Simulation summary

[r2SCAN meta-GGA] ZrAl3-type Pd3Tl in I4/mmm: conventional cell volume (16 atoms) = 264.5 Å³, volume per atom = 16.53 Å³
[PET-OMat-S (machine-learned potential)] Hf₃AlN in #63: conventional cell volume (Z = 4) = 335.9 Å³
[MACE-MPA-0 (machine-learned potential)] In₂B₅N₄As₃ in #8: conventional cell volume = 394.0 Å³, number of atoms in the cell = 28, volume per atom = 14.07 Å³
[HSE06 hybrid DFT] AcCuTeO6 in P312: conventional cell volume = 124.2 Å³, number of formula units Z = 1, volume per atom = 13.80 Å³
[r2SCAN meta-GGA] FeNiPt₆ in #123: conventional cell volume (Z = 1) = 115.8 Å³
[DFT (PBEsol)] Zr2Co2In in P4/mbm: conventional cell volume (Z = 2) = 164.1 Å³
[r2SCAN meta-GGA] YZrIrO₆ in #33: conventional cell volume = 445.3 Å³, number of atoms in the cell = 36, volume per atom = 12.37 Å³
[r2SCAN meta-GGA] Rb₄TaNb₃N₈ in #81: conventional cell volume = 313.8 Å³, number of formula units Z = 1
[DFT (PBEsol)] FeSnAl in #107: conventional cell volume = 91.37 Å³, number of atoms in the cell = 6
[DFT (PBEsol)] RbYIn2Br6 in R3: conventional cell volume (hexagonal axes, Z = 3) = 1142 Å³
[HSE06 hybrid DFT] TaCo2Al2 in Fmmm: conventional cell volume = 279.0 Å³, number of atoms in the cell = 20
[r2SCAN meta-GGA] InAgSi₂O₆ in #121: conventional cell volume = 183.4 Å³, number of formula units Z = 2, volume per atom = 9.172 Å³
[r2SCAN+rVV10] NaDy2TaO6 in R3: conventional cell volume (hexagonal axes, Z = 3) = 395.1 Å³, volume per atom = 13.17 Å³
[HSE12s] Sr2AgAuCu2Si4 in C222: conventional cell volume (Z = 2) = 378.5 Å³
[SevenNet-l3i5 (machine-learned potential)] LaZnAuAg in #160: conventional cell volume (hexagonal axes, 12 atoms) = 271.4 Å³, volume per atom = 22.61 Å³
[r2SCAN meta-GGA] Zr₂GeSiO₈ in #44: conventional cell volume = 257.0 Å³, number of formula units Z = 2
[r2SCAN+rVV10] Na2PbCl6 in P21/c: conventional cell volume = 447.7 Å³, number of formula units Z = 2
[r2SCAN meta-GGA] La₂MgIr₃Al₄ in #115: conventional cell volume = 196.8 Å³, number of formula units Z = 1
[DFT-LDA] Ag₂Zn in #139: conventional cell volume = 90.74 Å³, number of atoms in the cell = 6, volume per atom = 15.12 Å³
[r2SCAN meta-GGA] RbNaPb₂Bi₂ in #156: conventional cell volume (6 atoms) = 230.1 Å³, volume per atom = 38.35 Å³
[DFT (PBEsol)] fluorite-type PtGa2 in Fm-3m: conventional cell volume = 207.7 Å³, number of atoms in the cell = 12
[r2SCAN meta-GGA] In₅NAs₄ in #139: conventional cell volume = 425.2 Å³, number of atoms in the cell = 20, volume per atom = 21.26 Å³
[PET-OMAD-S (machine-learned potential)] Sb in P6/mmm: conventional cell volume = 28.05 Å³, number of atoms in the cell = 1, volume per atom = 28.05 Å³
[r2SCAN+rVV10] La3Pd4 in R-3: conventional cell volume (hexagonal axes) = 968.9 Å³, number of formula units Z = 6
[r2SCAN+U] Mn₃(CO₃)F₅ in #189: conventional cell volume (Z = 1) = 137.5 Å³
[DFT (PBE)] PbAgOF in P4/nmm: conventional cell volume (Z = 2) = 128.2 Å³
[HSE06 hybrid DFT] CaThNb₂O₈ in #5: conventional cell volume (24 atoms) = 311.5 Å³
[MACE-MPA-0 (machine-learned potential)] copper(I) gallium oxide in #160: conventional cell volume (hexagonal axes) = 151.2 Å³, number of formula units Z = 3
[OFR2] cubic praseodymium dihydride: conventional cell volume (12 atoms) = 167.3 Å³, volume per atom = 13.94 Å³
[EAM (force field)] Ni₂CuAl in #123 (remark: doubtful: it relaxed to a cell whose proportions differ from the given one's by over 8%): conventional cell volume = 49.84 Å³, number of formula units Z = 1
[PBE+D3] α-lanthanum(III) sulfide: conventional cell volume = 486.8 Å³, number of atoms in the cell = 20, volume per atom = 24.34 Å³
[DFT (PBEsol)] TiW in #11: conventional cell volume = 62.95 Å³, number of formula units Z = 2, volume per atom = 15.74 Å³